First-principles data

* Zn7CdRh8Sb8 (0001) (R-3m): RPBE (remark: relaxed again to a volume 8% larger than its try's) DFT (RPBE) adsorption energy for H* -0.01 eV
* Sn2Au7Cs4 (10-11) (R-3m): RPBE (remark: relaxed again to a volume 11% larger than its try's) DFT (RPBE) adsorption energy for H* -0.40 eV
* AlHo2Si2 (121) (Immm): RPBE DFT (RPBE) adsorption energy for H* -0.42 eV
* Cu4Ca3 (010) (Cmcm): RPBE DFT (RPBE) adsorption energy for H* -0.31 eV, DFT (RPBE) adsorption energy for S* -2.45 eV, RPBE adsorption energy difference E_ads(H) − E_ads(S) 2.14 eV
* CdCu2GeTe3Se (010) (Cm): RPBE DFT (RPBE) adsorption energy for H* 0.54 eV
* Ga5Ru4Ti (0001) (P-3m1): RPBE DFT (RPBE) adsorption energy for H* -0.52 eV
* Pt3Ni5 (141) (Immm): RPBE DFT (RPBE) adsorption energy for H* -0.37 eV, DFT (RPBE) adsorption energy for O* 0.42 eV, RPBE adsorption energy difference E_ads(H) − E_ads(O) -0.80 eV
* SrLaPTe (P4/nmm), (001) surface: RPBE (remark: relaxed again to a volume 10% larger than its try's) DFT (RPBE) adsorption energy for H* 1.79 eV